Simulation summary

compound & space group & theory & result \\
\hline
Ca3HgZn2Te6 & P3m1 & PET-OMat-S+D3(BJ) (machine-learned potential) & volume of the unit cell (Z = 1) 433.3 Å³ \\
Sn$_{2}$In$_{3}$AgAu$_{3}$ & C222$_{1}$ & SevenNet-0 (machine-learned potential) & volume of the unit cell (36 atoms) 889.2 Å³; volume per atom 24.70 Å³ \\
HfPd2 & Fmmm & PBEsol & volume of the unit cell 197.9 Å³; number of formula units Z 4 \\
CoH3 & R-3c & PBE & volume of the unit cell (hexagonal axes, 24 atoms) 132.1 Å³; volume per atom 5.505 Å³ \\
Li$_{7}$AlO$_{10}$P$_{2}$ & P2$_{1}$ & r²SCAN & volume of the unit cell (Z = 2) 393.2 Å³ \\
SnIn$_{2}$ZnN$_{4}$ & Pm & SOGGA11 & volume of the unit cell (Z = 1) 117.1 Å³; volume per atom 14.64 Å³ \\
Ag$_{2}$La & Imma & PBE & volume of the unit cell 298.7 Å³; number of atoms in the cell 12 \\
Al$_{4}$Mo$_{3}$ & I4/mmm & HSE06 & volume of the unit cell 211.4 Å³; number of formula units Z 2 \\
Cd$_{2}$Hg$_{2}$LaCs & P-3m1 & r²SCAN & volume of the unit cell 404.9 Å³; number of formula units Z 2 \\
SnNb$_{3}$H & Ama2 & r²SCAN & volume of the unit cell (Z = 4) 308.8 Å³ \\
Ir$_{9}$TiHf$_{2}$ & P-3m1 & PET-OMAD-S (machine-learned potential) & volume of the unit cell (Z = 1) 177.1 Å³ \\
V$_{2}$Ti$_{4}$MoN$_{7}$ & R3m & SevenNet-l3i5 (machine-learned potential) & volume of the unit cell (hexagonal axes, Z = 3) 398.2 Å³ \\